First-principles data

Task: estimate the r2SCAN+rVV10 result for TiTeS (P3m1).
Answer: hyperbolic window width 0.00 eV and average interband dielectric loss factor ε″ over the 800–2500 nm band 23